Within hybrid DFT (HSE06), La2NiH6 (space group I4/mmm) is found to have a total magnetic moment per formula unit of 0.00 μB.
Within r2SCAN+rVV10, TlPbSnBr₆ (space group P3̄1c) is found to have a magnetic moment of 0.00 μB per formula unit.
Within r2SCAN+rVV10, CrTeCl (space group I4₁md) (remark: the magnetic order is undecided) is found to have a total magnetic moment of 3.0 μB per formula unit.
Within DFT (r2SCAN), CsCl-type YbPd is found to have a magnetic moment per formula unit of 0.00 μB.
Within DFT (r2SCAN), BaFe₂P₂ (space group I4/mmm) is found to have a net magnetic moment of 0.00 μB/formula unit.
MgZr₃Mn₂ (space group P4/mmm) was studied in DFT (r2SCAN), where its magnetic moment per formula unit equals 5.2 μB.
Ti₃AlCo₄ (space group Im3̄m) was studied in MS2 (remark: another spin order may be lower), where its net moment equals 3.00 μB per formula unit.
Na4TiO(PO4)2 (space group Aem2) was studied in DFT (r2SCAN), where its net moment per formula unit equals 0.00 μB.
clinopyroxene CaMgGe₂O₆ was studied in DFT (r2SCAN), where its magnetic moment per formula unit equals 0.00 μB.
Within r2SCAN+rVV10, Ta₈InTe (space group P4/nmm) is found to have a net moment per formula unit of 0.00 μB.
Bi₂SnO₅ (space group C2/c) was studied in DFT (r2SCAN), where its magnetic moment per formula unit equals 0.00 μB.
K2Cu9S8 (space group Immm) was studied in DFT (r2SCAN), where its magnetic moment equals 0.00 μB per formula unit.
LuPt2Si2 (space group I4/mmm) was studied in r2SCAN+rVV10, where its magnetic moment equals 0.00 μB/formula unit.
Nb₂GaB₂ (space group P4/mbm) was studied in DFT (r2SCAN), where its net magnetic moment per formula unit equals 0.00 μB.
Within DFT (r2SCAN), Cr2Rh3Ir3 (space group Pmmm) is found to have a net moment of 2.85 μB per formula unit.
AgHg₂Br₆ (space group C2/c) was studied in r2SCAN+rVV10, where its magnetic moment equals 0.00 μB/formula unit.